DFT results

[r2SCAN] wulfenite (lead(II) molybdate) [#88]: single-crystal elastic constant C11 = 113 GPa, single-crystal elastic constant C12 = 71.0 GPa, single-crystal elastic constant C13 = 54.8 GPa, single-crystal elastic constant C33 = 99.0 GPa, single-crystal elastic constant C44 = 26.8 GPa, single-crystal elastic constant C66 = 39.5 GPa [measured: C11 108 GPa (single crystal, 293 K), C12 63 GPa (wulfenite, single crystal, 298 K), C13 52 GPa (single crystal), C33 93.2 GPa (single crystal), C44 26.7 GPa (wulfenite, 298 K), C66 33.7 GPa (single crystal)]